non-crystalline Ge₁₃As₂₆Se₃₅S₂₆ by r2SCAN with HSE06's shift (remark: a learned potential made the glass) -> refractive index at 1550 nm 2.511
non-crystalline Ge₁₂Te₄₉Se₃₉ by r2SCAN with HSE06's shift (remark: a learned potential made the glass) -> refractive index at 1550 nm 3.760
amorphous Ge44Si26Se30 by r2SCAN with HSE06's shift (remark: a learned potential made the glass) -> refractive index at 1550 nm 3.984
non-crystalline Sn₇Se₉₃ by r2SCAN with HSE06's shift (remark: a learned potential made the glass) -> refractive index at 1550 nm 2.696
amorphous Ge40In14Se46 by r2SCAN with HSE06's shift (remark: a learned potential made the glass) -> refractive index at 1550 nm 3.877
non-crystalline Ge₄₃As₉Te₂₅Se₂₃ by r2SCAN with HSE06's shift (remark: a learned potential made the glass) -> refractive index at 1550 nm 4.204
non-crystalline Ge₈Te₇₅S₁₇ by r2SCAN with HSE06's shift (remark: a learned potential made the glass) -> refractive index at 1550 nm 4.255
non-crystalline Ge₃₆Te₁₉Se₄₅ by r2SCAN with HSE06's shift (remark: a learned potential made the glass) -> refractive index at 1550 nm 3.088